formula & space group & case & method & result \\
\hline
FeMnNi$_{5}$Pt & Amm2, No. 38 & - & DFT (PBEsol) & d$_{max}$ from Pt to its first coordination shell 2.582 angstrom \\
CoPtW & Imm2, No. 44 & -2% uniaxial deformation along [010] & DFT (r2SCAN) & d$_{max}$ from Pt to its first coordination shell 2.720 angstrom; strain averaged over the two transverse directions 0.822 % \\